1. LiGaSSe (I212121), -3% biaxial strain in the (010) plane: PBEsol+D3 E_strained − E_unstrained 7.834 meV per atom, average in-plane stress (σxx + σyy)/2 (tensile > 0) -2.034 GPa
2. rock-salt RbF, uniaxial [001] strain of -1%: vdW-DF-C09 E_strained − E_unstrained 0.493 meV per atom, uniaxial stress (tension positive) -0.766 GPa
3. anatase TiO2 (I41/amd), +1.6% (001) biaxial strain, out-of-plane dimension fixed: Buckingham (force field) E_strained − E_unstrained 8.976 meV per atom, average in-plane stress (σxx + σyy)/2 (tensile > 0) 7.539 GPa
4. SiC (C2/m), -3.6% axial strain along [100] at fixed cross-section: GFN1-xTB (tight binding) E_strained − E_unstrained 18.92 meV per atom, uniaxial stress (tension positive) -14.91 GPa